First-principles data

trigonal IrMg6Pt2 (P-3m1) by DFT-r2SCAN => Ir 5d contribution to N(EF) in states per eV per Ir atom 0.45, Pt 5d contribution to N(EF) in states per eV per Pt atom 0.21
monoclinic Co5Ir3La16 (Cm) by DFT-r2SCAN => La 5d contribution to N(EF) in states per eV per La atom 0.91, La 4f contribution to N(EF) in states per eV per La atom 0.086, Co 3d contribution to N(EF) in states per eV per Co atom 0.28, Ir 5d contribution to N(EF) in states per eV per Ir atom 0.11
La3Cu4Ga7 (C2/m) by DFT-r2SCAN => La 5d contribution to N(EF) in states per eV per La atom 0.75, La 4f contribution to N(EF) in states per eV per La atom 0.084, Cu 3d contribution to N(EF) in states per eV per Cu atom 0.12, Ga 4s contribution to N(EF) in states per eV per Ga atom 0.040, Ga 4p contribution to N(EF) in states per eV per Ga atom 0.39
Co2HfGa (Fm-3m) by DFT-r2SCAN => Co 3d contribution to N(EF) in states per eV per Co atom 0.25, Hf 5d contribution to N(EF) in states per eV per Hf atom 0.21, Ga 4s contribution to N(EF) in states per eV per Ga atom 0.008, Ga 4p contribution to N(EF) in states per eV per Ga atom 0.15
rhombohedral GaLaNiRh (R3m) by DFT-r2SCAN => La 5d contribution to N(EF) in states per eV per La atom 0.50, La 4f contribution to N(EF) in states per eV per La atom 0.064, Ni 3d contribution to N(EF) in states per eV per Ni atom 0.45, Rh 4d contribution to N(EF) in states per eV per Rh atom 0.35, Ga 4s contribution to N(EF) in states per eV per Ga atom 0.030, Ga 4p contribution to N(EF) in states per eV per Ga atom 0.38
hexagonal AsBNb2 (P6_3/mmc) by DFT-r2SCAN => Nb 4d contribution to N(EF) in states per eV per Nb atom 0.42, B 2p contribution to N(EF) in states per eV per B atom 0.12, As 4s contribution to N(EF) in states per eV per As atom 0.019, As 4p contribution to N(EF) in states per eV per As atom 0.17
Ti2RuS4 (C2/m) by DFT-r2SCAN => Ti 3d contribution to N(EF) in states per eV per Ti atom 1.12, Ru 4d contribution to N(EF) in states per eV per Ru atom 0.79, S 3p contribution to N(EF) in states per eV per S atom 0.13
monoclinic Au3Ca3Sn (C2/m) by DFT-r2SCAN => Ca 3d contribution to N(EF) in states per eV per Ca atom 0.39, Au 5d contribution to N(EF) in states per eV per Au atom 0.067, Sn 5s contribution to N(EF) in states per eV per Sn atom 0.044, Sn 5p contribution to N(EF) in states per eV per Sn atom 0.79